We ran optB86b-vdW on Sn2Co4Fe3 in P-3m1 (remark: another spin order may be lower) and found that its magnetic moment is 13.07 μB/formula unit.
We ran r²SCAN on Pr2Ru2I in P63/mmc (remark: 4f moments left out; the magnetic order is undecided) and found that its magnetic moment is 1.2 μB/formula unit.
When Sn4In7Sr3 in Immm is calculated with r2SCAN+rVV10, the magnetic moment is 0.00 μB/formula unit.
When tetracalcium phosphate (Ca4O9P2) is calculated with r²SCAN, the magnetic moment is 0.00 μB/formula unit.
When Sr2MnCdO2Se2 in Cm is calculated with WC, the magnetic moment is 0.00 μB/formula unit.
When Cu2Pt3Fe in P4/mmm is calculated with SOGGA (remark: another spin order may be lower), the magnetic moment is 3.96 μB/formula unit.
When SrBS2 in C2/m is calculated with r²SCAN, the magnetic moment is 0.00 μB/formula unit.
We ran r²SCAN on ScRbO2 in P212121 and found that its magnetic moment is 0.00 μB/formula unit.